DFT results

Crystal, Symmetry, System, Functional, Minimum optical phonon frequency ω_min at the Γ point (imaginary modes negative) [1/cm]
C2N2Te3, Pnma, -, r2SCAN+D3(BJ), 24.51
AlNaSbH, P6_3mc, at the lattice parameters of NaAlAsH, PET-OMat-S (machine-learned potential), 61.70
YEu4Ba, P4/mmm, -, SevenNet-l3i5 (machine-learned potential), 24.52
Ba2V3O9, P21, -, r2SCAN, 46.60